First-principles data

Crystal; Space group; Method; Result
BaRuCdH6; Cm; rev-vdW-DF2; "cell volume 218.3 Å³; number of formula units Z 2"
C2H5O2N; P32; r²SCAN+D4; cell volume (Z = 3) 226.8 Å³
CaICl₂; #2; r²SCAN+rVV10; cell volume V (Z = 2) 273.9 Å³
Ba₃Al₂Ge₂; #71; DFT (r2SCAN); "volume of the conventional unit cell (14 atoms) 449.7 Å³; volume per atom 32.12 Å³"
Y₂Ni₂Al; #71; DFT (r2SCAN); "unit-cell volume (Z = 2) 186.8 Å³; volume per atom 18.68 Å³"
WNb₆; #69; GFN1-xTB (tight binding); "volume of the conventional unit cell 519.2 Å³; number of atoms in the cell 28; volume per atom 18.54 Å³"
chalcopyrite ZnSiP2; I-42d; hybrid DFT (HSE06); "unit cell volume (16 atoms) 304.5 Å³; volume per atom 19.03 Å³"
NdOF; #62; r²SCAN+rVV10; "cell volume V 176.8 Å³; number of atoms in the cell 12"
Zr₃V₄Fe₂; #2; DFT (r2SCAN); "cell volume V 288.2 Å³; number of formula units Z 2; volume per atom 16.01 Å³"
Nb₂CO; #187; DFT (PBEsol); "cell volume V 44.45 Å³; number of formula units Z 1"
Cd4S3Se; Pm; DFT (PBEsol); "unit cell volume 205.1 Å³; number of atoms in the cell 8"
La₂Ni₃; #63; DFT (r2SCAN); "cell volume 412.8 Å³; number of atoms in the cell 20"